Computed values

## BeCdMg4S3Te3 (Cm)
r2SCAN50 results
strong optical absorption onset E_onset at 10 μm⁻¹: 6.256 eV
reflectance (589 nm): 11.73 %
refractive index at 589 nm: 2.042
Im(ñ) at 589 nm: 0.000
refractive index at 193 nm: 2.880
Im(ñ) at 193 nm: 0.199

## K2RbCsCl4 (P2/m)
rSCAN results
strong optical absorption onset E_onset at 10 μm⁻¹: 6.442 eV
reflectance (589 nm): 5.308 %
refractive index at 589 nm: 1.599
Im(ñ) at 589 nm: 0.000
refractive index at 193 nm: 1.980
Im(ñ) at 193 nm: 0.143

## SbScO3 (R3m)
DFT-r2SCAN results
strong optical absorption onset E_onset at 10 μm⁻¹: 4.160 eV
reflectance (589 nm): 14.12 %
refractive index at 589 nm: 2.204
Im(ñ) at 589 nm: 0.000
refractive index at 193 nm: 2.498
Im(ñ) at 193 nm: 1.490

## chalcopyrite GaCuS2 (I-42d)
BEEF-vdW results
strong optical absorption onset E_onset at 10 μm⁻¹: 2.004 eV
reflectance (589 nm): 31.80 %
refractive index at 589 nm: 3.438
Im(ñ) at 589 nm: 0.683
refractive index at 193 nm: 2.110
Im(ñ) at 193 nm: 1.860
measured: refractive index = 2.67 (chalcopyrite)